First-principles data

DFT-HSE06 run on Ga₂Ag₃Sr in P6/mmm, hexagonal, Srᵢ⁰, 36-atom supercell, elemental reference states (remark: doubtful: it includes the strain energy of another functional's geometry) finished: formation enthalpy = 2.4 eV
DFT (LDA) run on TaMoS3Se in P-3m1, neutral Ta-on-Mo antisite, 36-atom cell, from the pure elements (remark: doubtful: it includes the strain energy of another functional's geometry) finished: formation enthalpy = -0.8 eV